- ordered Ca5Mg0.5Cd0.5 [I4/mmm]: OFR2 unit cell volume (24 atoms) 888.3 Å³
- Ra4TiSi3O12 [P1]: HSE06 unit cell volume (20 atoms) 352.6 Å³, volume per atom 17.63 Å³
- WAgO3 [Pm-3m]: PBEsol unit cell volume 59.10 Å³, number of atoms in the cell 5
- In2Au2Co [P3m1]: PBEsol unit cell volume (Z = 1) 92.94 Å³
- HgMg3S2SeTe [Cm]: r2SCAN unit cell volume 430.3 Å³, number of formula units Z 2
- Li3SbS4 (lithium thioantimonate) [Pmn2_1]: r2SCAN unit cell volume 351.2 Å³, number of atoms in the cell 16
- Ni8BaAs4 [I4/m]: r2SCAN unit cell volume (Z = 2) 384.8 Å³, volume per atom 14.80 Å³
- Ta2W [P-1]: PBEsol unit cell volume (6 atoms) 101.3 Å³
- Cd4MgSe5 [I-4]: r²SCAN+rVV10 unit cell volume 557.6 Å³, number of formula units Z 2
- ordered Cs2PbCl2I0.5Br1.5 [Amm2]: BEEF-vdW unit cell volume 1261 Å³, number of atoms in the cell 28, volume per atom 45.03 Å³
- VCuRb2S4 [Fddd]: vdW-DF2 unit cell volume (Z = 8) 1822 Å³
- Rh2NiV [P4/mmm]: r2SCAN unit cell volume (Z = 1) 50.84 Å³
- Re2P [Pnma]: PBE unit cell volume (Z = 4) 166.3 Å³, volume per atom 13.86 Å³
- SnAuAg [I4mm]: PET-MAD-S 1.6 (machine-learned potential) unit cell volume 120.6 Å³, number of atoms in the cell 6
- Zn4Pd2Sr [P4_2/mnm]: r2SCAN unit cell volume 246.4 Å³, number of formula units Z 2, volume per atom 17.60 Å³
- orthorhombic perovskite lanthanum gallate: vdW-DF2 unit cell volume 260.2 Å³, number of formula units Z 4
- ScAsSe [P4/nmm]: PBEsol unit cell volume 113.3 Å³, number of formula units Z 2
- GaZnPt [Pnma]: MS2 unit cell volume 178.1 Å³, number of atoms in the cell 12
- D022 tantalum trialuminide: PBE unit cell volume (8 atoms) 127.9 Å³, volume per atom 15.98 Å³
- Zr2HfCN2 [Immm]: GAM unit cell volume (12 atoms) 147.8 Å³
- SnNaN [R3m]: r²SCAN+rVV10 unit cell volume (hexagonal axes, Z = 3) 155.7 Å³
- Hg2SSe [P3m1]: PW91 unit cell volume 115.2 Å³, number of formula units Z 1, volume per atom 28.80 Å³
- Cu4AuZr [F-43m]: HSE06 unit cell volume 337.5 Å³, number of atoms in the cell 24
- CsHSO4·H2O [P1]: r²SCAN+rVV10 unit cell volume 141.0 Å³, number of formula units Z 1